{"compound": "Sr2CaSbO6", "space_group": "P21/c", "method": "r2SCAN meta-GGA", "E_above_hull [meV/atom]": 45, "cohesive energy Ec [eV per atom]": 5.05, "N(EF) [per eV per atom]": 0.44, "bare Sommerfeld coefficient [mJ/(mol K²)]": 10.3, "mass density [g/cm3]": 5.02, "formation energy per atom including spin-orbit coupling [eV per atom]": -2.524}
{"compound": "La3Sn", "space_group": "I4/mmm", "method": "r2SCAN meta-GGA", "E_above_hull [meV/atom]": 39, "cohesive energy Ec [eV per atom]": 4.28, "N(EF) [per eV per atom]": 1.06, "bare Sommerfeld coefficient [mJ/(mol K²)]": 9.96, "mass density [g/cm3]": 6.91, "formation energy per atom including spin-orbit coupling [eV per atom]": -0.516}
{"compound": "SrNi2In5", "space_group": "Immm", "method": "r2SCAN meta-GGA", "E_above_hull [meV/atom]": 39, "cohesive energy Ec [eV per atom]": 3.22, "N(EF) [per eV per atom]": 0.29, "bare Sommerfeld coefficient [mJ/(mol K²)]": 5.52, "mass density [g/cm3]": 7.32}
{"compound": "Sr2MgRh4Bi3", "space_group": "P-4m2", "method": "r2SCAN meta-GGA", "E_above_hull [meV/atom]": 62, "cohesive energy Ec [eV per atom]": 3.89, "N(EF) [per eV per atom]": 0.61, "bare Sommerfeld coefficient [mJ/(mol K²)]": 14.4, "mass density [g/cm3]": 8.95, "formation energy per atom including spin-orbit coupling [eV per atom]": -0.462}
{"compound": "Pt8Ga3Ge", "space_group": "Pm", "method": "r2SCAN meta-GGA", "E_above_hull [meV/atom]": 28, "cohesive energy Ec [eV per atom]": 5.34, "N(EF) [per eV per atom]": 0.32, "bare Sommerfeld coefficient [mJ/(mol K²)]": 8.9, "mass density [g/cm3]": 16.97, "formation energy per atom including spin-orbit coupling [eV per atom]": -0.476}
{"compound": "ScIr3B3", "space_group": "P63/m", "method": "r2SCAN meta-GGA", "E_above_hull [meV/atom]": 103, "cohesive energy Ec [eV per atom]": 6.86, "N(EF) [per eV per atom]": 0.36, "bare Sommerfeld coefficient [mJ/(mol K²)]": 5.88, "mass density [g/cm3]": 12.75, "formation energy per atom including spin-orbit coupling [eV per atom]": -0.565}
{"compound": "ScCrPt6", "space_group": "P4/mmm", "method": "r2SCAN meta-GGA", "E_above_hull [meV/atom]": 17, "cohesive energy Ec [eV per atom]": 5.91, "N(EF) [per eV per atom]": 1.06, "bare Sommerfeld coefficient [mJ/(mol K²)]": 20.08, "mass density [g/cm3]": 17.17, "formation energy per atom including spin-orbit coupling [eV per atom]": -0.686}
{"compound": "Sr3Pd4Ga2", "space_group": "C2/m", "method": "r2SCAN meta-GGA", "E_above_hull [meV/atom]": 11, "cohesive energy Ec [eV per atom]": 3.77, "N(EF) [per eV per atom]": 0.47, "bare Sommerfeld coefficient [mJ/(mol K²)]": 9.90, "mass density [g/cm3]": 6.57}
{"compound": "PtBeSi", "space_group": "Pnma", "method": "r2SCAN meta-GGA", "E_above_hull [meV/atom]": 21, "cohesive energy Ec [eV per atom]": 5.27, "N(EF) [per eV per atom]": 0.16, "bare Sommerfeld coefficient [mJ/(mol K²)]": 1.17, "mass density [g/cm3]": 9.73, "formation energy per atom including spin-orbit coupling [eV per atom]": -0.548}
{"compound": "Ta2FePt9", "space_group": "P4/mmm", "method": "r2SCAN meta-GGA", "E_above_hull [meV/atom]": 37, "cohesive energy Ec [eV per atom]": 6.56, "N(EF) [per eV per atom]": 0.15, "bare Sommerfeld coefficient [mJ/(mol K²)]": 4.2, "mass density [g/cm3]": 19.56, "formation energy per atom including spin-orbit coupling [eV per atom]": -0.568}
{"compound": "ScTi3Rh12", "space_group": "P4/mmm", "method": "r2SCAN meta-GGA", "E_above_hull [meV/atom]": 3, "cohesive energy Ec [eV per atom]": 5.87, "N(EF) [per eV per atom]": 0.95, "bare Sommerfeld coefficient [mJ/(mol K²)]": 35.8, "mass density [g/cm3]": 10.43}
{"compound": "Ti2InC", "space_group": "P6_3/mmc", "method": "r2SCAN meta-GGA", "E_above_hull [meV/atom]": 0.0, "cohesive energy Ec [eV per atom]": 5.64, "N(EF) [per eV per atom]": 0.28, "bare Sommerfeld coefficient [mJ/(mol K²)]": 2.64, "mass density [g/cm3]": 6.16, "lab value": "density = 6.2 g/cm³ (theoretical density from lattice parameters)"}
{"compound": "Ca3AgGe3", "space_group": "Cmcm", "method": "r2SCAN meta-GGA", "E_above_hull [meV/atom]": 41, "cohesive energy Ec [eV per atom]": 3.58, "N(EF) [per eV per atom]": 0.15, "bare Sommerfeld coefficient [mJ/(mol K²)]": 2.52, "mass density [g/cm3]": 4.49}
{"compound": "MoRu4Ga3", "space_group": "I4/mmm", "method": "r2SCAN meta-GGA", "E_above_hull [meV/atom]": 0.0, "cohesive energy Ec [eV per atom]": 5.25, "N(EF) [per eV per atom]": 0.27, "bare Sommerfeld coefficient [mJ/(mol K²)]": 5.04, "mass density [g/cm3]": 10.68}
{"compound": "Ta4Nb5Rh", "space_group": "P4/mmm", "method": "r2SCAN meta-GGA", "E_above_hull [meV/atom]": 68, "cohesive energy Ec [eV per atom]": 7.04, "N(EF) [per eV per atom]": 1.09, "bare Sommerfeld coefficient [mJ/(mol K²)]": 25.6, "mass density [g/cm3]": 12.2, "formation energy per atom including spin-orbit coupling [eV per atom]": -0.101}
{"compound": "HfCo6Zn5", "space_group": "Cmmm", "method": "r2SCAN meta-GGA", "E_above_hull [meV/atom]": 124, "cohesive energy Ec [eV per atom]": 3.51, "N(EF) [per eV per atom]": 0.57, "bare Sommerfeld coefficient [mJ/(mol K²)]": 16.0, "mass density [g/cm3]": 9.47, "formation energy per atom including spin-orbit coupling [eV per atom]": -0.005}
{"compound": "EuV2Al20", "space_group": "Fd-3m", "method": "r2SCAN meta-GGA", "E_above_hull [meV/atom]": 0.0, "cohesive energy Ec [eV per atom]": 3.84, "N(EF) [per eV per atom]": 0.34, "bare Sommerfeld coefficient [mJ/(mol K²)]": 18.6, "mass density [g/cm3]": 3.51}
{"compound": "Mg2Ga4Sn", "space_group": "P-1", "method": "r2SCAN meta-GGA", "E_above_hull [meV/atom]": 111, "cohesive energy Ec [eV per atom]": 2.60, "N(EF) [per eV per atom]": 0.28, "bare Sommerfeld coefficient [mJ/(mol K²)]": 4.69, "mass density [g/cm3]": 5.15, "formation energy per atom including spin-orbit coupling [eV per atom]": -0.021}
{"compound": "LaAuGa2", "space_group": "Cmcm", "method": "r2SCAN meta-GGA", "E_above_hull [meV/atom]": 59, "cohesive energy Ec [eV per atom]": 4.00, "N(EF) [per eV per atom]": 0.26, "bare Sommerfeld coefficient [mJ/(mol K²)]": 2.40, "mass density [g/cm3]": 9.42, "formation energy per atom including spin-orbit coupling [eV per atom]": -0.752}
{"compound": "Ni3PtGe2", "space_group": "P4mm", "method": "r2SCAN meta-GGA", "E_above_hull [meV/atom]": 23, "cohesive energy Ec [eV per atom]": 4.86, "N(EF) [per eV per atom]": 0.21, "bare Sommerfeld coefficient [mJ/(mol K²)]": 3.00, "mass density [g/cm3]": 11.05, "formation energy per atom including spin-orbit coupling [eV per atom]": -0.286}
{"compound": "CaYSc2S4", "space_group": "P2/m", "method": "r2SCAN meta-GGA", "E_above_hull [meV/atom]": 37, "cohesive energy Ec [eV per atom]": 5.47, "N(EF) [per eV per atom]": 0.47, "bare Sommerfeld coefficient [mJ/(mol K²)]": 8.80, "mass density [g/cm3]": 3.67}
{"compound": "Ba2InGa2", "space_group": "C2/c", "method": "r2SCAN meta-GGA", "E_above_hull [meV/atom]": 98, "cohesive energy Ec [eV per atom]": 2.91, "N(EF) [per eV per atom]": 0.61, "bare Sommerfeld coefficient [mJ/(mol K²)]": 7.15, "mass density [g/cm3]": 5.47}
{"compound": "Fe3Co", "space_group": "P-1", "method": "r2SCAN meta-GGA", "E_above_hull [meV/atom]": 16, "cohesive energy Ec [eV per atom]": 4.80, "N(EF) [per eV per atom]": 0.32, "bare Sommerfeld coefficient [mJ/(mol K²)]": 3.00, "mass density [g/cm3]": 8.20}
{"compound": "Y6Ag16Al7", "space_group": "Fm-3m", "method": "r2SCAN meta-GGA", "E_above_hull [meV/atom]": 3, "cohesive energy Ec [eV per atom]": 3.65, "N(EF) [per eV per atom]": 0.44, "bare Sommerfeld coefficient [mJ/(mol K²)]": 30.2, "mass density [g/cm3]": 7.27}
{"compound": "CeRu2P2", "space_group": "I4/mmm", "method": "r2SCAN meta-GGA", "E_above_hull [meV/atom]": 0.0, "cohesive energy Ec [eV per atom]": 5.78, "N(EF) [per eV per atom]": 0.61, "bare Sommerfeld coefficient [mJ/(mol K²)]": 7.15, "mass density [g/cm3]": 8.31}
{"compound": "Ti2VMn5B2", "space_group": "P4/mbm", "method": "r2SCAN meta-GGA", "E_above_hull [meV/atom]": 61, "cohesive energy Ec [eV per atom]": 4.62, "N(EF) [per eV per atom]": 0.44, "bare Sommerfeld coefficient [mJ/(mol K²)]": 10.4, "mass density [g/cm3]": 6.43}
{"compound": "SrPd2GaSb", "space_group": "P4/nmm", "method": "r2SCAN meta-GGA", "E_above_hull [meV/atom]": 59, "cohesive energy Ec [eV per atom]": 3.89, "N(EF) [per eV per atom]": 0.59, "bare Sommerfeld coefficient [mJ/(mol K²)]": 6.95, "mass density [g/cm3]": 7.56, "formation energy per atom including spin-orbit coupling [eV per atom]": -0.807}
{"compound": "NbCoGa", "space_group": "P-62m", "method": "r2SCAN meta-GGA", "E_above_hull [meV/atom]": 56, "cohesive energy Ec [eV per atom]": 4.98, "N(EF) [per eV per atom]": 0.06, "bare Sommerfeld coefficient [mJ/(mol K²)]": 0.42, "mass density [g/cm3]": 8.69}
{"compound": "Sr2Mg16Al", "space_group": "R3m", "method": "r2SCAN meta-GGA", "E_above_hull [meV/atom]": 17, "cohesive energy Ec [eV per atom]": 1.87, "N(EF) [per eV per atom]": 0.44, "bare Sommerfeld coefficient [mJ/(mol K²)]": 19.8, "mass density [g/cm3]": 2.05}
{"compound": "CaNiSi", "space_group": "P4/nmm", "method": "r2SCAN meta-GGA", "E_above_hull [meV/atom]": 15, "cohesive energy Ec [eV per atom]": 4.38, "N(EF) [per eV per atom]": 0.64, "bare Sommerfeld coefficient [mJ/(mol K²)]": 4.53, "mass density [g/cm3]": 3.82}
{"compound": "YScCS", "space_group": "R3m", "method": "r2SCAN meta-GGA", "E_above_hull [meV/atom]": 33, "cohesive energy Ec [eV per atom]": 6.19, "N(EF) [per eV per atom]": 0.011, "bare Sommerfeld coefficient [mJ/(mol K²)]": 0.12, "mass density [g/cm3]": 4.31}
{"compound": "Lu2SnCl2", "space_group": "P-3m1", "method": "r2SCAN+rVV10", "E_above_hull [meV/atom]": 134, "cohesive energy Ec [eV per atom]": 4.68, "N(EF) [per eV per atom]": 0.17, "bare Sommerfeld coefficient [mJ/(mol K²)]": 2.00, "mass density [g/cm3]": 6.75, "formation energy per atom including spin-orbit coupling [eV per atom]": -1.623}